Hf2Co3Ni4 (C2/m, #12) by DFT-r2SCAN → volume of the unit cell (Z = 2) 225.6 Å³
HfTiGe2O8 (Imm2, #44) by DFT-PBEsol → volume of the unit cell 252.5 Å³, number of formula units Z 2
RbKZrO3 (C2/c, #15) by DFT-r2SCAN → volume of the unit cell (24 atoms) 464.9 Å³, volume per atom 19.37 Å³
ScRh2Sn2 (Pmmn) by DFT-r2SCAN → volume of the unit cell (Z = 2) 191.6 Å³
YMg2Au8 (C2/m, #12) by DFT-r2SCAN → volume of the unit cell (22 atoms) 401.5 Å³
In2Al2P3Sb (R3m) by GFN1-xTB (tight binding) → volume of the unit cell (hexagonal axes) 580.3 Å³, number of atoms in the cell 24
rhombohedral germanium monoselenide by DFT-PBEsol → volume of the unit cell (hexagonal axes) 130.4 Å³, number of formula units Z 3
BaPd3Be2 (P6/mmm, #191) by DFT-r2SCAN → volume of the unit cell 98.40 Å³, number of atoms in the cell 6, volume per atom 16.40 Å³
Ca11Al14O32 (C2, #5) by DFT-r2SCAN → volume of the unit cell (114 atoms) 1726 Å³, volume per atom 15.14 Å³
Hg5S2Te3 (R3m, #160) by Stillinger-Weber (force field) → volume of the unit cell (hexagonal axes) 897.5 Å³, number of formula units Z 3
LiGdS2 (R-3m, #166) by DFT-r2SCAN → volume of the unit cell (hexagonal axes) 249.4 Å³, number of formula units Z 3, volume per atom 20.79 Å³
CsKPbF6 (P3m1, #156) by DFT (LDA) → volume of the unit cell 147.6 Å³, number of atoms in the cell 9, volume per atom 16.40 Å³
ordered VMn2Ge0.5Si0.5 (I4mm, #107) by DFT-PBEsol → volume of the unit cell 361.9 Å³, number of atoms in the cell 32
CuZnHgBO4 (I-4, #82) by DFT-PBEsol → volume of the unit cell 170.9 Å³, number of formula units Z 2
Na3HI2 (Pnma) by r2SCAN+rVV10 → volume of the unit cell 642.5 Å³, number of atoms in the cell 24
Ga7P2As2Sb3 (R3m, #160) by MACE-MPA-0 (machine-learned potential) → volume of the unit cell (hexagonal axes) 1066 Å³, number of atoms in the cell 42, volume per atom 25.39 Å³